DFT results

| formula | symmetry | functional | remark | result |
|---|---|---|---|---|
| Li₃MnNp₃Se₈ | R3̄m | r²SCAN | - | resistivity times mean free path along worst axis 166 ×10⁻¹⁶ Ω m²; spin polarisation of current 100 % |
| PtTe₂ contact to 1L-MoS₂ | - | r2SCAN+rVV10 with HSE06 band edges | this method failed a lab check: a barrier's change between two contacts, against spectra | electron barrier 0.346 eV; hole barrier 1.73 eV |
| AlMg | C2/m | r²SCAN | doubtful | mean Fermi velocity 10.73 10⁵ m/s |
| ordered Hg₀.₅Zn₀.₅S | Pmn2₁ | HSE06 + spin-orbit coupling | - | undoped conductivity over relaxation time (a, 900 K) 0.00070 ×10¹⁸ per Ω m s; undoped conductivity over relaxation time (b, 900 K) 0.00058 ×10¹⁸ per Ω m s; undoped conductivity over relaxation time (c, 900 K) 0.00057 ×10¹⁸ per Ω m s |